DFT results

ordered Mg$_{0.75}$Zn$_{0.25}$O (Pm-3m) (density: 18, kelvin: 300, masses: electron 0.3 hole 6.54) was studied in the equilibrium of free and self-trapped holes, where its Fermi level relative to the VBM at 300 K equals 0.47 eV and its proportion of dopant charge neutralised by intrinsic point defects equals 95 %.